[DFT-r2SCAN] BaGe2F6 (space group Immm): unit cell volume (Z = 2) = 303.3 Å³
[DFT-r2SCAN] Re₃Ni intermetallic (space group P6₃/mmc): unit cell volume (Z = 2) = 108.6 Å³
[DFT-r2SCAN] perovskite AlTi₃C: unit cell volume = 72.35 Å³, number of formula units Z = 1, volume per atom = 14.47 Å³
[SevenNet-0 (machine-learned potential)] CaLa2AlO (space group P4/mmm): unit cell volume = 121.9 Å³, number of formula units Z = 1, volume per atom = 24.38 Å³